Simulation summary

We ran r²SCAN on NaCN (Cc) (at 0.5 GPa) (remark: doubtful) and found that its hole mass (harmonic mean over directions) is 3.118 m_e. When MgHg2ZnTe3S (Cm, no. 8) is calculated with r²SCAN, the hole mass (harmonic mean over directions) is 0.186 m_e, the highest zone-centre vibration of the computed cell is 318.6 cm⁻¹ and the energy of mixing from MgHg2ZnS4 and MgHg2ZnTe4 in the I-42m structure is 17.69 meV/atom. We ran LDA on Mg3CdF8 (Cmmm, no. 65) (biaxial ε∥ = +1.5%, (100) plane) (remark: doubtful) and found that its hole mass (harmonic mean over directions) is 1.551 m_e. We ran r2SCAN+D3(BJ) on Hf2Zr2S5Se3 (Pm, no. 6) and found that its hole mass (harmonic mean over directions) is 0.305 m_e. When HfZr2S6 (P-31m, no. 162) is calculated with rev-vdW-DF2, the hole mass (harmonic mean over directions) is 0.704 m_e. When AgH2OCl (Pmma, no. 51) (+2% biaxial (001) strain at constant perpendicular cell length) is calculated with LDA (remark: doubtful), the hole mass (harmonic mean over directions) is 1.004 m_e. We ran PBEsol on Ba3HfMn2O9 (P-3m1, no. 164) and found that its hole mass (harmonic mean over directions) is 2.303 m_e and its largest spin moment on one atom is 2.544 μB. When Bi2Si2O7 (C2/m) (+1% biaxial strain in the (001) plane, other dimensions held) is calculated with LDA, the hole mass (harmonic mean over directions) is 0.869 m_e. When CuPS3 (P42/mnm, no. 136) (pressurized to 3 GPa) is calculated with r²SCAN, the hole mass (harmonic mean over directions) is 1.341 m_e. We ran GLLB-SC on Hf2SnS4Se2 (P3m1, no. 156) (pressurized to 2 GPa) and found that its hole mass (harmonic mean over directions) is 0.368 m_e. When NiAs-type BaO (P63/mmc) is calculated with TASK, the hole mass (harmonic mean over directions) is 0.929 m_e. When BaGaBO4 (Pnma, no. 62) (constrained to the PbGaBO4 lattice) is calculated with PBEsol (remark: doubtful), the hole mass (harmonic mean over directions) is 2.329 m_e. We ran PBEsol on Ba3CaPd2O6 (C2) (remark: doubtful) and found that its hole mass (harmonic mean over directions) is 1.972 m_e. We ran PBEsol on Sr3AsIBr2 (P4/mmm, no. 123) and found that its hole mass (harmonic mean over directions) is 0.351 m_e, its shear modulus (Hill average) is 18.91 GPa, its Young's modulus (Hill average) is 47.14 GPa, its elastic constant C11 is 75.05 GPa and its elastic constant C12 is 6.69 GPa. When InAl4As3Bi2 (Imm2) is calculated with r²SCAN, the hole mass (harmonic mean over directions) is 0.114 m_e, the shear modulus (Hill average) is 32.86 GPa, the Young's modulus (Hill average) is 82.96 GPa, the Poisson's ratio (Hill average) is 0.262 and the longitudinal speed of sound in a polycrystal is 4.408 km/s. We ran LDA on GaAlN2 (P3m1, no. 156) and found that its hole mass (harmonic mean over directions) is 0.708 m_e. We ran LDA on CsKNaAs (P-3m1, no. 164) (remark: doubtful) and found that its hole mass (harmonic mean over directions) is 0.995 m_e. When C3S8 (P-1, no. 2) is calculated with LDA, the hole mass (harmonic mean over directions) is 1.011 m_e. We ran r2SCAN+D3(BJ) on Ba2AuP (Fm-3m) and found that its hole mass (harmonic mean over directions) is 0.257 m_e. We ran PBEsol on BaSr3Sn2Te6 (Cm, no. 8) and found that its hole mass (harmonic mean over directions) is 0.464 m_e, its shear modulus (Hill average) is 21.01 GPa, its Young's modulus (Hill average) is 53.10 GPa, its highest zone-centre vibration of the computed cell is 146.5 cm⁻¹, its energy of mixing from Ba2SnTe3 and Sr2SnTe3 in the P-3m1 structure is 2.608 meV/atom and its Poisson's ratio (Hill average) is 0.264. We ran vdW-DF2 on YIrH6 (R-3m, no. 166) and found that its hole mass (harmonic mean over directions) is 0.347 m_e, its shear modulus (Hill average) is 36.58 GPa, its Young's modulus (Hill average) is 94.53 GPa, its elastic constant C11 is 145.8 GPa and its elastic constant C12 is 44.15 GPa. We ran r²SCAN on BaSiV2O8 (P-3m1, no. 164) (remark: doubtful) and found that its hole mass (harmonic mean over directions) is 1.843 m_e.